First-principles data

* defect chalcopyrite zinc aluminum telluride, tellurium monovacancy: DD-RSH-CAM E(2+/0) - E_VBM 0.78 eV, E_CBM - E(2+/0) 1.92 eV, E(0/2-) - E_VBM 1.89 eV, E_CBM - E(0/2-) 0.81 eV
* V2Zn4O9 in P21, oxygen monovacancy, 2a position with (x, y, z) = (0.01, 0.18, 0.08): r2SCAN with HSE06 band edges (remark: further charges may be stable) E(2+/+) - E_VBM 2.56 eV, E_CBM - E(2+/+) 1.43 eV
* MgCa5Te6 in C2/m, calcium monovacancy, 2a position with (x, y, z) = (0, 0, 0): r2SCAN+rVV10 with HSE06 band edges E(-/2-) - E_VBM 0.42 eV, E_CBM - E(-/2-) 1.95 eV
* alpha-MoO3 in Pnma, O vacancy, site 4c at 0.23 0.25 0.03: DD-RSH-CAM (remark: further charges may be stable) E(2+/+) - E_VBM 2.57 eV, E_CBM - E(2+/+) 2.10 eV, E(+/0) - E_VBM 3.58 eV, E_CBM - E(+/0) 1.09 eV
* YLa3O6 in R-3, magnesium dopant on an yttrium site, 3a position with (x, y, z) = (0, 0, 0): HSE06 hybrid DFT E(+/-) - E_VBM 1.04 eV, E_CBM - E(+/-) 4.35 eV
* Zn3BeSe4 in P-43m, interstitial H: r2SCAN with HSE06 band edges E(+/-) - E_VBM 1.51 eV, E_CBM - E(+/-) 1.48 eV
* CaH2P2O7 in C2/c, interstitial O: DD-RSH-CAM E(2+/+) - E_VBM 1.99 eV, E_CBM - E(2+/+) 8.70 eV, E(+/0) - E_VBM 4.47 eV, E_CBM - E(+/0) 6.22 eV, E(0/-) - E_VBM 5.05 eV, E_CBM - E(0/-) 5.64 eV
* fergusonite yttrium orthoniobate, oxygen monovacancy, Wyckoff position 8f (0.25, 0.47, 0.2): DD-RSH-CAM (remark: further charges may be stable) E(2+/+) - E_VBM 3.93 eV, E_CBM - E(2+/+) 2.46 eV, E(+/0) - E_VBM 4.67 eV, E_CBM - E(+/0) 1.72 eV, E(0/-) - E_VBM 5.46 eV, E_CBM - E(0/-) 0.94 eV
* delafossite copper(I) gallium oxide, fluorine dopant on an oxygen site: HSE06 hybrid DFT E(+/0) - E_VBM 2.38 eV, E_CBM - E(+/0) 0.07 eV
* Ba2LaTaO6 in C2/m, N on O's site, site 8j at 0.04 0.27 0.31: r2SCAN with HSE06 band edges (remark: further charges may be stable) E(3+/2+) - E_VBM 1.24 eV, E_CBM - E(3+/2+) 3.86 eV, E(2+/+) - E_VBM 1.91 eV, E_CBM - E(2+/+) 3.19 eV, E(+/-) - E_VBM 2.05 eV, E_CBM - E(+/-) 3.05 eV
* Pd3Ta2Se8 in Pbam, bromine dopant on a selenium site, Wyck. 4h, x/a = 0.07, y/b = 0.38, z/c = 0.5: HSE06 hybrid DFT E(+/0) - E_VBM 0.92 eV, E_CBM - E(+/0) 0.31 eV
* Ca5P8 in C2/m, germanium dopant on a phosphorus site, 4i site at (0.45, 0, 0.34): HSE06 hybrid DFT E(+/-) - E_VBM 0.14 eV, E_CBM - E(+/-) 1.74 eV
* C8H8O2 in P21/c, hydrogen monovacancy, Wyck. 4e, frac. coords [0.39, 0.67, 0.68]: r2SCAN+rVV10 with HSE06 band edges E(+/0) - E_VBM 1.24 eV, E_CBM - E(+/0) 2.45 eV, E(0/-) - E_VBM 1.90 eV, E_CBM - E(0/-) 1.79 eV
* monoclinic indium(II) selenide in C2/m, selenium monovacancy: HSE06 hybrid DFT E(2+/0) - E_VBM 0.71 eV, E_CBM - E(2+/0) 0.86 eV
* stannite Cu2ZnSiS4 in I-42m, Zn vacancy: HSE06 hybrid DFT (remark: further charges may be stable) E(-/2-) - E_VBM 0.64 eV, E_CBM - E(-/2-) 1.90 eV
* In2ZnCu2S5 in Cm, zinc antisite on the copper site, 2a position with (x, y, z) = (0, 0, 0): r2SCAN with HSE06 band edges E(+/0) - E_VBM 1.14 eV, E_CBM - E(+/0) 0.02 eV
* Hg2AsO4F in C2/c, silicon dopant on an arsenic site: r2SCAN with HSE06 band edges (remark: further charges may be stable) E(0/-) - E_VBM 0.74 eV, E_CBM - E(0/-) 1.47 eV
* Al2SrSb2O7 in R32, tellurium dopant on an antimony site: DD-RSH-CAM E(+/0) - E_VBM 4.43 eV, E_CBM - E(+/0) 1.25 eV, E(0/-) - E_VBM 4.75 eV, E_CBM - E(0/-) 0.94 eV, E(-/2-) - E_VBM 5.11 eV, E_CBM - E(-/2-) 0.57 eV
* barium hexafluoroarsenate (Ba(AsF6)2) in P1, hydrogen interstitial: HSE06 hybrid DFT E(+/-) - E_VBM 5.15 eV, E_CBM - E(+/-) 2.90 eV
* Ba2TeSe2 in I4/mmm, bromine dopant on a selenium site: DD-RSH-CAM (remark: further charges may be stable) E(+/-) - E_VBM 1.49 eV, E_CBM - E(+/-) 0.77 eV
* ordered AlSb0.5As0.5 in I-42d, arsenic monovacancy: r2SCAN+rVV10 with HSE06 band edges E(+/0) - E_VBM 0.74 eV, E_CBM - E(+/0) 1.09 eV, E(0/-) - E_VBM 0.78 eV, E_CBM - E(0/-) 1.05 eV
* ordered Ga0.75Al0.25P in P-43m, silicon dopant on a gallium site: DD-RSH-CAM (remark: further charges may be stable) E(+/0) - E_VBM 2.34 eV, E_CBM - E(+/0) 0.04 eV
* NbAu3Te4 in P-43m, hydrogen interstitial: r2SCAN+rVV10 with HSE06 band edges E(+/-) - E_VBM 0.36 eV, E_CBM - E(+/-) 1.21 eV
* ordered ZnTe0.5Se0.5 in R3m, native tellurium interstitial: r2SCAN+rVV10 with HSE06 band edges E(+/0) - E_VBM 0.08 eV, E_CBM - E(+/0) 1.47 eV
* monocalcium gallate (CaGa2O4) in P21/c, chromium dopant on a gallium site: HSE06 hybrid DFT E(3+/2+) - E_VBM 0.52 eV, E_CBM - E(3+/2+) 4.37 eV, E(2+/+) - E_VBM 1.05 eV, E_CBM - E(2+/+) 3.83 eV, E(+/0) - E_VBM 3.21 eV, E_CBM - E(+/0) 1.67 eV
* Ho2Si4CN6 in P21/c, Al on Si's site, site 4e at 0.18 0.23 0.66: HSE06 hybrid DFT (remark: further charges may be stable; 4f levels left out) E(0/-) - E_VBM 0.37 eV, E_CBM - E(0/-) 4.05 eV
* MgAs2 in I4122, S on As's site: HSE06 hybrid DFT (remark: further charges may be stable) E(+/-) - E_VBM 1.29 eV, E_CBM - E(+/-) 0.20 eV
* V2Te2O9 in P21/c, C on O's site, site 4e at 0.19 0.64 0.95: r2SCAN with HSE06 band edges (remark: further charges may be stable) E(4+/3+) - E_VBM 2.31 eV, E_CBM - E(4+/3+) 0.93 eV, E(3+/+) - E_VBM 2.34 eV, E_CBM - E(3+/+) 0.89 eV, E(+/2-) - E_VBM 2.52 eV, E_CBM - E(+/2-) 0.71 eV
* MgO in Fm-3m, Ti on Mg's site next to a vacancy of O: r2SCAN meta-GGA (remark: Ti_Mg–v_O(+4) may not be converged) E(4+/3+) - E_VBM 0.75 eV
* AlMg2AgSe4 in I-42m, fluorine dopant on a selenium site: r2SCAN+rVV10 with HSE06 band edges E(+/-) - E_VBM 1.98 eV, E_CBM - E(+/-) 0.92 eV
* Tl3VSe4 in I-43m, interstitial H: r2SCAN+rVV10 with HSE06 band edges E(+/0) - E_VBM 1.39 eV, E_CBM - E(+/0) 0.92 eV, E(0/-) - E_VBM 1.98 eV, E_CBM - E(0/-) 0.32 eV
* ZnSe2O5 in Pbcn, O vacancy, site 8d at 0.2 0.21 0.16: DD-RSH-CAM (remark: further charges may be stable) E(2+/+) - E_VBM 2.22 eV, E_CBM - E(2+/+) 3.39 eV, E(+/0) - E_VBM 2.41 eV, E_CBM - E(+/0) 3.20 eV